r2SCAN predicts that GaHfSi (Cmcm) has a volume of the conventional unit cell of 202.3 Å³, a number of formula units Z of 4 and a volume per atom of 16.86 Å³.
r2SCAN+rVV10 gives CsBr3 (Pnma) a unit cell volume of 606.2 Å³ and a number of formula units Z of 4.
PET-MAD-S 1.6 (machine-learned potential) predicts that AgAl (R-3m) has a unit-cell volume (hexagonal axes, 6 atoms) of 98.97 Å³.
PBEsol gives AlAu (P2₁/m) a unit cell volume (Z = 4) of 134.9 Å³.
r2SCAN+rVV10 predicts that elpasolite cesium sodium indium chloride has a unit cell volume of 1146 Å³ and a number of atoms in the cell of 40.
LDA predicts that 18H-silicon carbide (P3m1) has a volume of the conventional unit cell of 362.7 Å³, a number of formula units Z of 18 and a volume per atom of 10.07 Å³.
r2SCAN gives LiNaTeF₆ (P4₂nm) a volume of the unit cell of 242.3 Å³, a number of formula units Z of 2 and a volume per atom of 13.46 Å³.
rev-vdW-DF2 predicts that half-Heusler HfNiSn (F-43m) has a unit-cell volume (12 atoms) of 224.5 Å³ and a volume per atom of 18.71 Å³.
PET-OMAD-S (machine-learned potential) predicts that InAl₃La₄ (C2/m) has a cell volume of 417.8 Å³ and a number of formula units Z of 2.
optB88-vdW predicts that NbSn₂TiSe₈ (P3m1) has a unit-cell volume (Z = 1) of 303.1 Å³.
PBEsol gives MgHg2Se2Te (Imm2) a unit cell volume of 359.2 Å³, a number of formula units Z of 2 and a volume per atom of 29.94 Å³.
PBEsol gives NiAg5 (Cmmm) a volume of the conventional unit cell of 187.0 Å³ and a number of atoms in the cell of 12.
PBE+D3(BJ) predicts that WSSe (P3m1) has a unit-cell volume (Z = 4) of 223.1 Å³.
HSE06 gives W₂CaO₆ (Pnma) a unit cell volume of 460.4 Å³ and a number of atoms in the cell of 36.
r2SCAN gives RuLi₂NaH₅ (Immm) a unit cell volume of 162.9 Å³ and a number of formula units Z of 2.
SCAN predicts that GaIr₂Os₂Mn₇ (I-4m2) has a conventional cell volume (24 atoms) of 318.2 Å³.
PBEsol predicts that Ta₂PdO₆ (Cmmm) has a unit cell volume (36 atoms) of 424.4 Å³ and a volume per atom of 11.79 Å³.
LDA gives NiCu₂W (Pmmm) a unit cell volume of 47.71 Å³ and a number of atoms in the cell of 4.
SevenNet-l3i5 (machine-learned potential) predicts that cadmium selenate (Cmcm) has a volume of the unit cell (Z = 4) of 367.0 Å³.
PBE predicts that Si₄GeC₃ (P-43m) has a unit cell volume of 102.8 Å³ and a number of formula units Z of 1.
PBE+D3(BJ) gives Sb₄S₄BrI₃ (Pm) a unit cell volume (12 atoms) of 338.2 Å³.
PBE predicts that Fe₃Mo₃Ge₂ (Pmmm) has a unit cell volume of 110.9 Å³, a number of atoms in the cell of 8 and a volume per atom of 13.87 Å³.
HSE06 predicts that Ni₅Pd₄CoFe (Cm) (remark: doubtful: the cells may be in different spin or electronic states, so their differences needn't come from the stated change) has a unit cell volume of 290.2 Å³ and a number of atoms in the cell of 22.
r2SCAN+rVV10 gives Sc₅Li₃Te₈ (R-3m) a unit cell volume (hexagonal axes, 48 atoms) of 1218 Å³.